We ran r²SCAN+U on Fe₃BO₆ (Pnma) (at T = 300 K) and found that its phonon thermal conductivity (κ_ph) is 6.9 W m-1 K-1, its κ_lat without phonon-isotope scattering is 7.0 W m-1 K-1, its κ_ph with boundary scattering for 100 nm grains is 4.7 W m-1 K-1, its thermal diffusivity due to phonons is 2.3 mm²/s, its isochoric volumetric heat capacity is 2.96 MJ/(m³ K) and its mode-heat-capacity-weighted average anharmonic linewidth as a percentage of frequency is 1.7.